According to r²SCAN with HSE06 band edges, interstitial H in BaSiN2 [Cmce] (in the growth that favours it most) has a formation energy at the VBM for charge state +1 of -0.49 eV, a formation energy at the VBM for charge state 0 of 2.79 eV and a formation energy at the VBM for charge state -1 of 4.55 eV.